Ti<sub>9</sub>Sc<sub>8</sub>ZnN<sub>18</sub> (P4/mmm); r²SCAN; lowest of the three principal plasma energies: 4.67 eV; median-to-maximum ratio of the plasma frequencies along the three principal axes: 0.84; fraction of incident solar radiation absorbed by a flat surface: 49 %; visible light transmittance of a film 10 nm thick: 67 %; localised surface plasmon Q factor (−ε<sub>1</sub>/ε<sub>2</sub>) for 633 nm light: 0.00; reflectance (633 nm): 15 %